Calculated properties

| Formula | Space group | Functional | Result |
|---|---|---|---|
| FrK4Cl5 | Immm | r²SCAN+rVV10 | field gradient Vzz (Fr) 18.7 ×10²¹ V/m²; field gradient's asymmetry (Fr) 0.43 |
| CaBeSbH | P3m1, #156 | GGA-PBEsol | bulk modulus 56 GPa |